{"compound": "Sr5Si2Bi", "space_group": "I4/mcm, no. 140", "method": "r2SCAN", "shear modulus G [GPa]": 26, "Young's modulus (Y) [GPa]": 62}
{"compound": "Co3PdSb8", "space_group": "P2/m, no. 10", "method": "r2SCAN", "mean Bader atomic volume of cobalt [Å^3]": 13.5, "mean Bader atomic volume of palladium [Å^3]": 19.3, "mean Bader atomic volume of antimony [Å^3]": 24.1}
{"compound": "CaPt5As2", "space_group": "Immm", "method": "r2SCAN", "electric field gradient Vzz at Ca [×10²¹ V/m²]": 2.30, "Ca-site field-gradient asymmetry parameter": 0.38, "size of the Ca NMR quadrupolar coupling CQ [MHz]": 2.27, "highest zero-field quadrupole resonance frequency of the Ca nuclei [MHz]": 0.478, "electric field gradient Vzz at As [×10²¹ V/m²]": 10.9, "As-site field-gradient asymmetry parameter": 0.12}
{"compound": "Ba2ScSbO6", "space_group": "Fm-3m", "system": "Sb vacancy", "method": "HSE06", "remark": "further charges may be stable", "transition level (-/2+) above Ev [eV]": 1.50, "transition level (-/2+) below Ec [eV]": 3.84, "transition level (5-/-) above Ev [eV]": 2.15, "transition level (5-/-) below Ec [eV]": 3.19}
{"compound": "monoclinic Cu2GeS3", "space_group": "Cc, no. 9", "system": "antimony at the germanium position", "method": "DD-RSH-CAM", "remark": "further charges may be stable", "acceptor level (-/0) above Ev [eV]": 0.79, "acceptor level (-/0) below Ec [eV]": 0.70}
{"compound": "Sc5Rh6Cu", "space_group": "Immm, no. 71", "method": "r2SCAN", "interband imaginary permittivity ε″ at 0.5 eV": 61, "interband imaginary permittivity ε″ at 0.75 eV": 40, "interband imaginary permittivity ε″ at 1 eV": 43, "interband imaginary permittivity ε″ at 1.25 eV": 36, "interband imaginary permittivity ε″ at 1.5 eV": 26, "interband imaginary permittivity ε″ at 2 eV": 14}
{"compound": "ThMnCo4", "space_group": "F-43m", "system": "elements: metals", "method": "r2SCAN", "minimum swap energy ΔE_swap over pairs of unlike atoms [eV]": 0.07}
{"compound": "TaSbO5", "space_group": "C2/c", "method": "r2SCAN", "rms displacement of Ta along the a axis at 298 K [Å]": 0.051, "rms displacement of Ta along the b axis at 298 K [Å]": 0.063, "square root of the c-axis mean-square displacement (MSD) of Ta at 298 K [Å]": 0.075, "rms displacement of Sb along the a axis at 298 K [Å]": 0.045, "rms displacement of Sb along the b axis at 298 K [Å]": 0.052, "square root of the c-axis mean-square displacement (MSD) of Sb at 298 K [Å]": 0.050}
{"compound": "MnCoAs", "space_group": "Pnma, no. 62", "method": "r2SCAN", "heat of formation [eV/atom]": -0.29}
{"compound": "amorphous As29Ge15S46Te10", "method": "r2SCAN+rVV10", "remark": "a learned potential made the glass; its conductivities tend to be high", "minimum thermal conductivity at 300 K (Cahill-Pohl model) [W m-1 K-1]": 0.33, "high-temperature minimum thermal conductivity (Cahill model) [W m-1 K-1]": 0.33, "speed of sound (longitudinal) [km/s]": 2.62, "transverse elastic wave velocity [km/s]": 1.46}
{"compound": "YCo2B2", "space_group": "I4/mmm, no. 139", "method": "r2SCAN", "4d-projected local density of states at the Fermi level per eV per yttrium atom": 0.34, "3d-projected local density of states at the Fermi level per eV per cobalt atom": 0.36, "2p-projected local density of states at the Fermi level per eV per boron atom": 0.15}
{"compound": "La2YRh4Sb3", "space_group": "P-4m2, no. 115", "system": "neutral oxygen at an interstitial site, 30-atom supercell, elemental reference states", "method": "HSE06", "remark": "doubtful: it includes the strain energy of another functional's geometry", "defect formation enthalpy ΔHf [eV]": -3.68}
{"compound": "HoPtIn", "space_group": "P-62m", "method": "r2SCAN", "unscreened plasma frequency [eV]": 3.90, "square root of the mean-square Fermi velocity [×10⁵ m/s]": 3.85, "ρ·λ [×10⁻¹⁶ Ω m²]": 15.5, "smallest principal plasma frequency [eV]": 3.16, "plasma frequency along the direction where it is highest [eV]": 5.07, "resistivity–mean free path product along the best axis [×10⁻¹⁶ Ω m²]": 9.33}
{"compound": "HfSi2/Si(001) interface, with segregated As", "method": "r2SCAN", "specific interface energy γi [J/m²]": 1.00}
{"compound": "CH4N2Se", "space_group": "Pmc21, no. 26", "method": "HSE06+BSE", "lowest direct exciton binding energy [eV]": 1.029, "lowest bright exciton energy [eV]": 3.392, "589 nm refractive index with excitonic contributions included": 2.051}
{"compound": "MnPd2Au", "space_group": "P4/mmm, no. 123", "method": "r2SCAN", "remark": "metallic, and in good metals electrons carry most of the heat", "carrier thermal conductivity LσT at 300 K calculated with PBEsol [W m-1 K-1]": 200, "Pugh ratio (K/G)": 2.66, "compressional wave velocity [km/s]": 4.34, "transverse sound velocity [km/s]": 2.17, "Debye-averaged speed of sound [km/s]": 2.44, "T_Debye [K]": 291, "minimum lattice thermal conductivity κ_min [W m-1 K-1]": 0.78}